Compound	Space group	Theory	Result
Ba$_{2}$SnZrO$_{6}$	P4/mmm, #123	PBE+D3(BJ)-ATM	conventional cell volume (Z = 1) 146.0 Å³; volume per atom 14.60 Å³
Sc$_{2}$Ir$_{6}$C	Fm-3m, #225	r²SCAN	conventional cell volume 508.7 Å³; number of atoms in the cell 36; volume per atom 14.13 Å³
face-centered cubic copper	-	PBEsol	conventional cell volume (4 atoms) 45.07 Å³
scheelite-type barium tungsten oxide	-	PET-OMAD-S (machine-learned potential)	conventional cell volume 396.9 Å³; number of formula units Z 4